Calculated properties

The (-3 1 1) surface plane of gadolinium yttrium oxide Gd3Y13O23 (P1, no. 1) was studied in r²SCAN, where its surface energy equals 1.0 J/m².

Within r2SCAN+U, the iron dititanate(0 0 1) surface (Cmcm, no. 63) (top layer FeO, then O, from the bulk band edges) is found to have a surface ionization energy of 4.1 eV.

the indium tungsten oxide InWO2 (C2/m, no. 12) was studied in r2SCAN+U, where its elastic constant (C11) equals 111 GPa, its elastic constant (C12) equals 40.3 GPa, its elastic constant (C13) equals 82.8 GPa, its elastic constant (C22) equals 204 GPa, its elastic constant (C23) equals 56.2 GPa and its elastic constant (C33) equals 231 GPa.

Within rMS-RPBEl, Zn3Y2O6 (R3m) (remark: doubtful: it includes the strain energy of another functional's geometry) is found to have an energy of formation of -2.1 eV per atom.

Within r²SCAN, the Sc2Se2S(1 0 -1) surface (C2/m, no. 12) (top layer Sc2Se2S, then Sc2Se2S, from the bulk band edges) is found to have a surface ionization energy of 5.6 eV.

The (0 0 1) surface plane of titanium tantalum oxide TiTaO4 (P21/c, no. 14) (10.1 Å film) was studied in HSE06 (remark: doubtful: it includes the strain energy of another functional's geometry), where its surface energy equals 1.3 J/m².

Y6Mg23 intermetallic (Fm-3m, no. 225) was studied in r²SCAN, where its mean Bader basin volume (Y) equals 24.7 Å³ and its mean Bader basin volume (Mg) equals 21.8 Å³.

Within r2SCAN+rVV10, I-4 Zr3Te (110)/R-3m Sr2NBr (10-14) is found to have a shortest distance across of 2.05 Å and an interface dipole of 2.16 eV.

Sc4Ta2Al3C3 (C2/c) was studied in r²SCAN, where its nearest neighbours (Ta–C) equals 2.12 Å, its nearest neighbours (Sc–C) equals 2.30 Å and its nearest neighbours (Al–Al) equals 2.76 Å.

Within r2SCAN + spin-orbit coupling, AgPdRhO4 (Imma) (remark: The undoped crystal's own electrons and holes change the coefficient by 10 μV/K or more up to 10¹⁸ per cm³ at 300 K, up to 10²⁰ at 600 K and up to 10²¹ at 900 K, and the second set's often at heavier doping and lower temperature too. Those values, of which some even have their sign reversed, hang on the gap, and on giving electrons and holes the same relaxation time. r2SCAN usually makes a gap too narrow. HSE06 gives these bands a gap of 1.21 eV) is found to have a undoped Seebeck coefficient (a, 300 K) of -417 μV/K, a undoped Seebeck coefficient (a, 600 K) of -267 μV/K, a undoped Seebeck coefficient (a, 900 K) of -205 μV/K, a undoped Seebeck coefficient (b, 300 K) of -170 μV/K, a undoped Seebeck coefficient (b, 600 K) of -156 μV/K and a undoped Seebeck coefficient (b, 900 K) of -114 μV/K.

The (11-20) surface of Ir3Ni (P-6m2) (6.7 Å film) was studied in HSE06, where its density of states within about 0.2 eV of the Fermi level equals 0.908 states/eV per atom.

Within r2SCAN+rVV10, P-6m2 MoP (0001)/P-3m1 TiTe2 (0001), lattice match 2 is found to have a work of separation of 2.16 J/m², a shortest distance across of 2.62 Å and a contact potential of -0.820 eV.

Within r²SCAN, the (1 0 1) surface plane of Mn2Al13 intermetallic (P-1, no. 2) is found to have a work function of 4.2 eV.

T′-lanthanum cuprate (I4/mmm, no. 139) was studied in GW (G0W0@HSE06), where its quasiparticle weight at valence top equals 0.77 and its quasiparticle weight at conduction bottom equals 0.74.

RbZn4As3 (P4/mmm) was studied in r²SCAN, where its rms displacement along one axis at 0 K (Rb) equals 0.057 Å, its rms displacement along one axis at 0 K (Zn) equals 0.053 Å and its rms displacement along one axis at 0 K (As) equals 0.046 Å.

Within r²SCAN, L12 titanium trialuminide (Pm-3m, no. 221) (-1% uniaxial strain along [110]) (remark: without LO-TO splitting) is found to have a top optical phonon of 369 cm⁻¹.

Within r2SCANh, BaCaZnSe3 (Cmcm) is found to have a calculated widest gap near the Fermi level of 2.873 eV and a calculated gap between filled and empty levels of 2.873 eV.

glassy (ZrO2)0.675(Bi2O3)0.325 was studied in r2SCAN+rVV10 (remark: a learned potential made the glass), where its density equals 6.93 g/cm³.

Within PET-OMat-S (machine-learned potential), Ru2Rh4In5Ga intermetallic (I4mm, no. 107) is found to have a transverse speed of sound in a polycrystal of 2.417 km/s and an elastic Debye temperature of 316.8 K.

Conduction electrons in NaOH·H2O (Pbca, no. 61) was studied in r2SCAN + spin-orbit coupling, where its highest power factor over relaxation time (300 K) equals 2.9 ×10¹⁰ W/(m K² s), its highest power factor over relaxation time (600 K) equals 8.4 ×10¹⁰ W/(m K² s) and its highest power factor over relaxation time (900 K) equals 15 ×10¹⁰ W/(m K² s).

Within r2SCAN + spin-orbit coupling, the barium silver fluoride BaAgF5 (P-1, no. 2) (remark: The undoped crystal's own electrons and holes change the coefficient by 10 μV/K or more up to 10¹⁸ per cm³ at 900 K, and the second set's often at heavier doping and lower temperature too. Those values hang on the gap, and on giving electrons and holes the same relaxation time. r2SCAN usually makes a gap too narrow. HSE06 gives these bands a gap of 2.98 eV) is found to have a undoped conductivity over relaxation time (best conducting, 900 K) of 0.0034 ×10¹⁸ per Ω m s, a undoped conductivity over relaxation time (second, 900 K) of 0.00059 ×10¹⁸ per Ω m s and a undoped conductivity over relaxation time (third, 900 K) of 0.00032 ×10¹⁸ per Ω m s.

Within r²SCAN, AgCu2TeS (P21/m, no. 11) is found to have an elastic constant (C44) of 1.6 GPa, an elastic constant (C55) of 15.5 GPa, an elastic constant (C66) of 12.1 GPa, an elastic constant (C15) of -2.6 GPa, an elastic constant (C25) of -0.2 GPa and an elastic constant (C35) of 1.3 GPa.

Within r²SCAN, a film of SiSnO4 on 4H-SiC (remark: a learned potential made the glass) is found to have an insulator density of 3.737 g/cm³ and an insulator's optical permittivity of 2.690.

Within r²SCAN, ZrVIr intermetallic (Imma, no. 74) is found to have an energy of formation of -0.7 eV per atom.

amorphous Si82Y18 oxynitride with 39% N was studied in r2SCAN+rVV10 (remark: a learned potential made the glass), where its harmonic heat capacity (500 K) equals 0.815 J/(g K) and its harmonic heat capacity (600 K) equals 0.867 J/(g K).

Hf3NbC2N2 (Pmm2, no. 25) was studied in r²SCAN, where its density equals 11.97 g/cm³, its mean distance to the nearest neighbour equals 2.245 Å, its lattice constant a equals 3.230 Å, its lattice constant b equals 4.514 Å, its lattice constant c equals 6.472 Å and its mean distance from the Nb site to its 6 nearest neighbours equals 2.294 Å.

Within r²SCAN, AgGeO(AsO4) (C2/c, no. 15) (at 600 K) is found to have a median free path (heat carriers) of 3.2 nm, a median speed (heat carriers) of 2.2 km/s and a median lifetime (heat carriers) of 1.7 ps.

the tin zinc selenide SnZn4Se5 (Imm2, no. 44) was studied in r²SCAN, where its lowest optical phonon at the zone centre (negative if imaginary) equals 22.47 cm⁻¹.

Within r2SCAN+rVV10, the tantalum rhodium selenide Ta2RhSe6 (C2/m, no. 12) is found to have a permittivity at 633 nm (ε1) of 11 and a permittivity at 633 nm (ε2) of 6.1.

Within HSE06 + spin-orbit coupling, the In0.375Ga0.625As/GaAs0.5625Sb0.4375 interface, strained to GaAs0.5625Sb0.4375 (001) is found to have an electron barrier from the first layer into the second of 0.402 eV, a hole barrier from the first layer into the second of -0.315 eV, a calculated first layer's gap of 0.672 eV and a calculated second layer's gap of 0.758 eV.

Within r²SCAN, the lanthanum magnesium rhenium oxide LaMgReO6 (P312, no. 149) is found to have a mean Bader charge (La) of 2.31 e, a mean Bader charge (Mg) of 1.76 e, a mean Bader charge (Re) of 3.15 e and a mean Bader charge (O) of -1.20 e.

Within HSE06 + spin-orbit coupling, holes in Cu2ZnSnTe2Se2 (C2) is found to have a Seebeck coefficient at 900 K (doping 1e+18 per cm³) of -45 μV/K, a Seebeck coefficient at 900 K (doping 1e+19 per cm³) of 366 μV/K, a Seebeck coefficient at 900 K (doping 1e+20 per cm³) of 243 μV/K and a Seebeck coefficient at 900 K (doping 1e+21 per cm³) of 110 μV/K.